DFT results

Formula; Symmetry; Functional; Net moment per formula unit [μB]
Cs2Hf7O15; C2/m; r2SCAN; 0.00